DFT results

crystal & space group & functional & remark & result \\
\hline
La$_2$SiO$_4$(CO$_3$) & P$\bar{1}$, no. 2 & r2SCAN & - & bandgap pressure coefficient α$_P$ 42.4 meV/GPa; calculated slope of E$_g$ versus the natural logarithm of volume -4.68 eV; calculated logarithmic volume derivative of the minimum direct bandgap -5.20 eV; modulus of hydrostatic compression 110 GPa \\
Sr4CaS5 & I4/mmm & r²SCAN+rVV10 & - & vibrational Helmholtz energy A$_{vib}$ at 50 K 31 meV per atom; vibrational Helmholtz energy A$_{vib}$ at 100 K 28 meV per atom; vibrational Helmholtz energy A$_{vib}$ at 200 K 10 meV per atom; vibrational Helmholtz energy A$_{vib}$ at 298 K -19 meV per atom; vibrational Helmholtz energy A$_{vib}$ at 600 K -150 meV per atom; vibrational Helmholtz energy A$_{vib}$ at 1000 K -383 meV per atom \\
LuSb2O4Cl & P4/mmm & r2SCAN & - & calculated energy gap 1.21 eV \\
non-crystalline Se$_{0.68}$Si$_{0.32}$ & - & r²SCAN with HSE06's shift & a learned potential made the glass & n (λ = 1550 nm) 2.076 \\